Calculated properties

1. Sr₆CaSn(BO₃)₆ [No. 148]: r²SCANh theoretical band-gap energy 5.75 eV